Calculated properties

We ran r²SCAN on Mg2ZrPt3 (P-3m1, trigonal) and found that its density is 11.9 g/cm³. When Ca2MnAs2 (Ibam, orthorhombic) is calculated with r²SCAN+rVV10, the largest atomic moment is 3.85 μB, the magnetisation is 0.00 T and the lead of parallel spins over the best other order is -290 meV per magnetic atom. When YCrO4 (yttrium chromate(V)) (I41/a, tetragonal) is calculated with r²SCAN+U, the mean Bader charge (Y) is 2.32 e, the mean Bader charge (Cr) is 2.15 e and the mean Bader charge (O) is -1.12 e. When Ca2Ag3Ge2 (C2/m, monoclinic) is calculated with r²SCAN, the plasma frequency is 3.41 eV, the rms Fermi velocity is 5.81 ×10⁵ m/s, the resistivity times mean free path is 26.7 ×10⁻¹⁶ Ω m², the lowest plasma frequency is 2.30 eV, the highest plasma frequency is 3.87 eV and the resistivity times mean free path along best axis is 20.5 ×10⁻¹⁶ Ω m². When BaAg4Al (P-6m2) is calculated with r²SCAN, the electrons per atom (filled shells, Ba 5p) is 6.0, the band centre from the Fermi level (filled shells, Ba 5p) is -14.06 eV, the electrons per atom (filled shells, Ag 4d) is 9.8, the band centre from the Fermi level (filled shells, Ag 4d) is -5.05 eV, the electrons per atom (filled shells, Al 3p) is 2.8 and the band centre from the Fermi level (filled shells, Al 3p) is -2.53 eV. When Be2Si2As3P (C2, monoclinic) is calculated with r²SCAN, the mean Bader charge (Be) is 1.58 e, the mean Bader charge (Si) is 1.57 e, the mean Bader charge (As) is -1.47 e and the mean Bader charge (P) is -1.87 e. When KNaFeCl4 (P21, monoclinic) is calculated with r²SCAN+U+rVV10, the net moment is 0.00 μB/atom. We ran r²SCAN with spin–orbit coupling on n-type conduction in Au2TeS (Cm, monoclinic) (remark: The undoped crystal's own electrons and holes change the coefficient by 10 μV/K or more up to 10²⁰ per cm³ at 300 K, up to 10²⁰ at 600 K and up to 10²⁰ at 900 K, and the second set's often at heavier doping and lower temperature too. Those values hang on the overlap, and on giving electrons and holes the same relaxation time. r2SCAN can close a real gap. HSE06 gives these bands no gap) and found that its Seebeck coefficient at 900 K (doping 1e+18 per cm³) is -18 μV/K, its Seebeck coefficient at 900 K (doping 1e+19 per cm³) is -20 μV/K, its Seebeck coefficient at 900 K (doping 1e+20 per cm³) is -33 μV/K and its Seebeck coefficient at 900 K (doping 1e+21 per cm³) is -62 μV/K. We ran r²SCAN on Mg5HgO6 (P2/m, monoclinic) and found that its lowest optical phonon at the zone centre (negative if imaginary) is 86.22 cm⁻¹, its mean lattice thermal conductivity at 300 K is 4.731 W/(m K) and its mean lattice thermal conductivity at 300 K with a single isotope of each element is 4.796 W/(m K). When the (20-1) face of KGdPdO3 (C2/m, monoclinic) (O-terminated, with K beneath, from the bulk band edges) is calculated with HSE06, the surface ionization energy is 5.31 eV. When Ba5Sr (Cm, monoclinic) is calculated with r²SCAN, the electrons outside the atoms per formula unit is 0.39. When SiO2 (Ima2) is calculated with r²SCAN, the mean Bader charge (Si) is 3.37 e and the mean Bader charge (O) is -1.68 e. When ThSiSe (I4/mmm, tetragonal) is calculated with HSE06, the calculated band gap with spin-orbit coupling is 0.00 eV. When ScRuZn4 (F-43m) is calculated with r²SCAN, the states at the Fermi level per eV per atom of its element (Sc 3d) is 0.43, the states at the Fermi level per eV per atom of its element (Ru 4d) is 1.40 and the states at the Fermi level per eV per atom of its element (Zn 3d) is 0.017. We ran r²SCAN on La2YPdPt2Sn3 (Amm2, orthorhombic) (remark: metallic, and in good metals electrons carry most of the heat) and found that its bulk over shear modulus is 2.20, its longitudinal sound speed is 4.07 km/s, its transverse sound speed is 2.16 km/s, its mean sound speed is 2.42 km/s, its Debye temperature is 252 K and its minimum lattice thermal conductivity is 0.57 W/(m K). We ran r²SCAN+rVV10 on Cs2BaInBi2 (Pmc21, orthorhombic) and found that its plasma frequency is 2.12 eV, its rms Fermi velocity is 6.95 ×10⁵ m/s, its resistivity times mean free path is 82.7 ×10⁻¹⁶ Ω m², its lowest plasma frequency is 0.26 eV, its highest plasma frequency is 3.62 eV and its resistivity times mean free path along best axis is 28.6 ×10⁻¹⁶ Ω m². When Cs2PuSe3 (C2/c, monoclinic) is calculated with r²SCAN+rVV10, the band centre from the valence band top (filled shells, Se 4p) is -1.48 eV. We ran HSE06 on Ca2HfTiO6 (I4/m, tetragonal) (at 6 GPa) (remark: doubtful) and found that its mean electron mass is 0.91 m_e. We ran r²SCAN on Hf2Ta2Ru (I4/mmm) and found that its field gradient Vzz (Hf) is -4.15 ×10²¹ V/m², its field gradient's asymmetry (Hf) is 0.00, its quadrupole coupling size (Hf) is 339 MHz, its highest NQR line (Hf) is 72.6 MHz, its field gradient Vzz (Ta) is 17.3 ×10²¹ V/m² and its field gradient's asymmetry (Ta) is 0.00. We ran r²SCAN on Ba4CuO4 (P4/nmm, tetragonal) and found that its density is 6.03 g/cm³, its energy above competing phases is 138 meV/atom, its cohesive energy is 4.92 eV/atom and its states at Fermi level is 0.08 per eV per atom. We ran derived from the RPA on formation and cohesion (on r²SCAN's orbitals) on Ni3Zn (I4/mmm, tetragonal) and found that its formation energy of a compound per Zn atom by the RPA is -0.68 eV. When the (111) face of B2 TmTl (terminated by half a plane of Tl, with Tm beneath) is calculated with r²SCAN, the surface energy is 0.93 J/m2. We ran r²SCAN on NiSi (Pmmn) (+3.38% shear strain between [001] and [010]) and found that its mean distance to the nearest neighbour is 2.333 Å, its shortest distance from Si to its first shell of neighbours is 2.333 Å and its longest distance from Si to its first shell of neighbours is 2.390 Å. When Cu3AsSe3S (Cm, monoclinic) is calculated with r²SCAN, the nearest neighbours (Cu–S) is 2.25 Å, the nearest neighbours (As–S) is 2.32 Å and the nearest neighbours (Cu–Se) is 2.39 Å.